DFT-HSE06 predicts that Be2PN3 [Cc, monoclinic] has a unit cell volume of 185.3 Å³, a number of atoms in the cell of 24 and a volume per atom of 7.720 Å³.
PET-OMat-S (machine-learned potential) predicts that GaVF6 [P-1, triclinic] has a unit cell volume (Z = 1) of 106.6 Å³.
PET-OMat-S (machine-learned potential) gives titanium orthosilicate [Cmmm, orthorhombic] a unit cell volume of 112.3 Å³ and a number of formula units Z of 2.
DFT-r2SCAN predicts that Al2Ag2Mg [C2/m, monoclinic] has a unit cell volume of 174.3 Å³, a number of formula units Z of 2 and a volume per atom of 17.43 Å³.